Crystal, Space group, Method, Result
Ga4Al2P3As3, P-4m2, SevenNet-0 (machine-learned potential), cell volume (12 atoms) 265.8 Å³; volume per atom 22.15 Å³
Mg4CdO5, I4/m, r2SCAN meta-GGA, volume of the unit cell 203.4 Å³; number of formula units Z 2
dhcp cobalt, -, MEAM (force field), volume of the conventional unit cell 44.22 Å³; number of atoms in the cell 4
VCu3O5, C2/m, r2SCAN+U, unit cell volume 413.6 Å³; number of atoms in the cell 36; volume per atom 11.49 Å³
Zn4Se3S, P-43m, RPBE, unit-cell volume (8 atoms) 187.9 Å³; volume per atom 23.49 Å³
Ag5Si, C2/m, SevenNet-l3i5 (machine-learned potential), unit-cell volume 211.0 Å³; number of formula units Z 2; volume per atom 17.58 Å³
GaAuMg2Sr, I4mm, MS2, unit cell volume 238.5 Å³; number of atoms in the cell 10
Ta2V2WFe, P4mm, DFT (PBEsol), unit-cell volume 86.84 Å³; number of formula units Z 1